Simulation summary

Crystal & Symmetry & Functional & Remark & Total magnetic moment [μB per formula unit] \\
\hline
plutonium monosilicide & No. 225 & DFT (r2SCAN) & not the ground state & 4.89 \\
Ba$_{2}$Cr$_{2}$Ti$_{4}$O$_{13}$ & No. 12 & r²SCAN+U & - & 0.00 \\
Sr$_{2}$HfGeO$_{6}$ & No. 12 & HSE06+D3 & - & 0.00 \\
YAgO$_{2}$ & No. 166 & DFT (r2SCAN) & - & 0.00 \\